DFT results

When hexagonal Li₆SiAs (space group No. 187) is calculated with r2SCAN+rVV10, the magnetic moment is 0.00 μB per formula unit.